HgP2 (P63/mmc, no. 194), (0001) surface plane, Hg termination above P, from the bulk band edges by HSE06 hybrid DFT => surface electron affinity 4.11 eV